Q: What does r2SCAN+rVV10 give for a statistically disordered mixed crystal of AgAlS1.792Te0.208 in I-42d, #122?
A: The mixing energy is 15.9 meV/atom, the interaction parameter is 0.341 eV per shared site, the density is 4.17 g/cm³ and the volume above Vegard's law is -0.2 %.

Q: What does DFT-r2SCAN give for a statistically disordered mixed crystal of Y1.5Sc4.5WO12 in R-3, #148?
A: The mixing energy is 11.2 meV/atom, the interaction parameter is 0.190 eV per shared site, the density is 5.23 g/cm³ and the volume above Vegard's law is 0.4 %.

Task: estimate the DFT-r2SCAN result for a statistically disordered mixed crystal of W0.125Mo0.875O3 in P21/c, #14.
Answer: mixing energy 1.2 meV/atom, interaction parameter 0.045 eV per shared site, density 4.80 g/cm³ and volume above Vegard's law -0.1 %

Q: What does DFT-r2SCAN give for a statistically disordered mixed crystal of Ru0.133Ga0.867As in F-43m, #216?
A: The mixing energy is 60.8 meV/atom, the interaction parameter is 1.052 eV per shared site, the density is 5.49 g/cm³ and the volume above Vegard's law is 0.6 %.

Task: estimate the DFT-r2SCAN result for a statistically disordered mixed crystal of Sc2Ge1.3Si0.7O7 in C2/m, #12.
Answer: mixing energy 3.3 meV/atom, interaction parameter 0.079 eV per shared site, density 3.94 g/cm³ and volume above Vegard's law -0.1 %

Q: What does DFT-r2SCAN give for a statistically disordered mixed crystal of LaRh0.5Cu0.5Ge2 in Cmcm, #63?
A: The mixing energy is -4.2 meV/atom, the interaction parameter is -0.068 eV per shared site, the density is 7.48 g/cm³ and the volume above Vegard's law is -0.1 %.

Q: What does DFT-r2SCAN give for a statistically disordered mixed crystal of V1.5Ti1.5B4 in Immm, #71?
A: The mixing energy is -8.2 meV/atom, the interaction parameter is -0.076 eV per shared site, the density is 5.04 g/cm³ and the volume above Vegard's law is -0.4 %.

Task: estimate the r2SCAN+rVV10 result for a random alloy of W0.65V0.35S2 in R3m.
Answer: mixing energy 14.4 meV/atom, interaction parameter 0.190 eV per shared site, density 6.28 g/cm³ and volume above Vegard's law -1.1 %

Q: What does DFT-r2SCAN give for a statistically disordered mixed crystal of Ba0.35Sr0.65WO4 in I41/a, #88?
A: The mixing energy is 6.4 meV/atom, the interaction parameter is 0.168 eV per shared site, the density is 6.33 g/cm³ and the volume above Vegard's law is 0.1 %.

Task: estimate the DFT-r2SCAN result for a random alloy of Sr0.875Ba0.125Gd2O4 in Pnma.
Answer: mixing energy 2.1 meV/atom, interaction parameter 0.135 eV per shared site, net spin moment 0.00 μB/atom, density 7.34 g/cm³ and volume above Vegard's law 0.1 %

Task: estimate the DFT-r2SCAN result for a statistically disordered mixed crystal of SrY0.25Gd1.75O4 in Pnma, #62.
Answer: mixing energy 0.5 meV/atom, interaction parameter 0.017 eV per shared site, net spin moment 0.00 μB/atom, density 7.07 g/cm³ and volume above Vegard's law 0.0 %

Q: What does r2SCAN+rVV10 give for a statistically disordered mixed crystal of MoO0.513S1.487 in R3m, #160?
A: The mixing energy is 46.1 meV/atom, the interaction parameter is 0.362 eV per shared site, the density is 4.97 g/cm³ and the volume above Vegard's law is 5.3 %.

Q: What does DFT-r2SCAN give for a random alloy of Hf0.875Mo0.125O2 in P21/c?
A: The mixing energy is 7.6 meV/atom, the interaction parameter is 0.208 eV per shared site, the net spin moment is 0.00 μB/atom, the density is 9.69 g/cm³ and the volume above Vegard's law is 0.2 %.

Task: estimate the DFT-r2SCAN result for a statistically disordered mixed crystal of YTa0.65Nb0.35O4 in C2/c, #15.
Answer: mixing energy 0.3 meV/atom, interaction parameter 0.007 eV per shared site, density 6.83 g/cm³ and volume above Vegard's law 0.0 %

Q: What does r2SCAN+rVV10 give for a random alloy of Hg0.636Pb0.364Te in Cm (remark: The cell didn't keep the structure that is given, since its atoms moved up to 2.8 Å from their sites and it was strained by 33%, so its values are those of a distorted form; The semilocal gap was 0.11 eV narrower at other k-points than at the end members' valleys, so the gap is too wide by about that)?
A: The mixing energy is -32.9 meV/atom, the interaction parameter is -0.284 eV per shared site, the density is 8.11 g/cm³ and the volume above Vegard's law is -2.3 %.